Simulation summary

C12H8O2 (No. 14) was studied in r2SCAN+rVV10 shifted to the HSE06 gap, where its calculated E_onset − E_g equals 0.29 eV, its E_onset (direct absorption, α = 10/μm) equals 2.00 eV and its maximum theoretical PV efficiency for a 0.5-micrometer-thick absorber (direct absorption only) equals 21.6 %.
PuSn2F8 (No. 12) was studied in r2SCAN+rVV10 shifted to the HSE06 gap, where its calculated E_onset − E_g equals 0.15 eV, its E_onset (direct absorption, α = 10/μm) equals 2.89 eV, its direct optical absorption coefficient α at λ = 589 nm equals 0.39 per μm and its maximum theoretical PV efficiency for a 0.5-micrometer-thick absorber (direct absorption only) equals 18.4 %.
LaAg2O4 (No. 88) was studied in r2SCAN shifted to the HSE06 gap, where its calculated E_onset − E_g equals 0.09 eV, its E_onset (direct absorption, α = 10/μm) equals 1.76 eV, its direct optical absorption coefficient α at λ = 589 nm equals 16 per μm and its maximum theoretical PV efficiency for a 0.5-micrometer-thick absorber (direct absorption only) equals 25.9 %.
SrSn2Se3 (No. 164) was studied in r2SCAN+rVV10 shifted to the HSE06 gap, where its calculated E_onset − E_g equals 0.52 eV, its E_onset (direct absorption, α = 10/μm) equals 2.01 eV, its direct optical absorption coefficient α at λ = 589 nm equals 13 per μm and its maximum theoretical PV efficiency for a 0.5-micrometer-thick absorber (direct absorption only) equals 18.1 %.
TlPdF4 (C2/c) was studied in r2SCAN shifted to the HSE06 gap, where its calculated E_onset − E_g equals 0.11 eV, its E_onset (direct absorption, α = 10/μm) equals 2.10 eV, its direct optical absorption coefficient α at λ = 589 nm equals 11 per μm and its maximum theoretical PV efficiency for a 0.5-micrometer-thick absorber (direct absorption only) equals 22.4 %.
Within r2SCAN shifted to the HSE06 gap, Na3Tb3ZrS8 (No. 166) (remark: 4f levels left out) is found to have a calculated E_onset − E_g of 0.22 eV, an E_onset (direct absorption, α = 10/μm) of 3.54 eV, a direct optical absorption coefficient α at λ = 589 nm of 0.00 per μm and a maximum theoretical PV efficiency for a 0.5-micrometer-thick absorber (direct absorption only) of 5.0 %.
GaGeBr3 (No. 63) was studied in r2SCAN+rVV10 shifted to the HSE06 gap, where its calculated E_onset − E_g equals 0.37 eV, its E_onset (direct absorption, α = 10/μm) equals 3.13 eV, its direct optical absorption coefficient α at λ = 589 nm equals 0.00 per μm and its maximum theoretical PV efficiency for a 0.5-micrometer-thick absorber (direct absorption only) equals 6.4 %.
KNaAuBi (No. 11) was studied in r2SCAN shifted to the HSE06 gap with spin–orbit coupling, where its calculated E_onset − E_g equals 0.23 eV, its E_onset (direct absorption, α = 10/μm) equals 1.13 eV, its direct optical absorption coefficient α at λ = 589 nm equals 47 per μm and its maximum theoretical PV efficiency for a 0.5-micrometer-thick absorber (direct absorption only) equals 19.4 %.
YSc2NpO8 (No. 65) was studied in r2SCAN shifted to the HSE06 gap, where its calculated E_onset − E_g equals 0.10 eV, its E_onset (direct absorption, α = 10/μm) equals 3.61 eV, its direct optical absorption coefficient α at λ = 589 nm equals 0.00 per μm and its maximum theoretical PV efficiency for a 0.5-micrometer-thick absorber (direct absorption only) equals 7.0 %.
K2TbErSe4 (No. 10) was studied in r2SCAN+rVV10 shifted to the HSE06 gap (remark: 4f levels left out), where its calculated E_onset − E_g equals 0.80 eV, its E_onset (direct absorption, α = 10/μm) equals 3.60 eV, its direct optical absorption coefficient α at λ = 589 nm equals 0.00 per μm and its maximum theoretical PV efficiency for a 0.5-micrometer-thick absorber (direct absorption only) equals 1.2 %.
AuGaS2 (No. 7) was studied in r2SCAN shifted to the HSE06 gap, where its calculated E_onset − E_g equals 0.54 eV, its E_onset (direct absorption, α = 10/μm) equals 3.05 eV, its direct optical absorption coefficient α at λ = 589 nm equals 0.14 per μm and its maximum theoretical PV efficiency for a 0.5-micrometer-thick absorber (direct absorption only) equals 12.3 %.
Within r2SCAN shifted to the HSE06 gap, SmTbCF2 (No. 156) (remark: 4f levels left out) is found to have a calculated E_onset − E_g of 0.12 eV, an E_onset (direct absorption, α = 10/μm) of 2.04 eV, a direct optical absorption coefficient α at λ = 589 nm of 12 per μm and a maximum theoretical PV efficiency for a 0.5-micrometer-thick absorber (direct absorption only) of 23.4 %.